Computed values

We ran r2SCAN+rVV10 on K2 Sn1 Te2 [Pnma] and found that its unit-cell volume is 850.8 Å³, its number of formula units Z is 4 and its volume per atom is 42.54 Å³.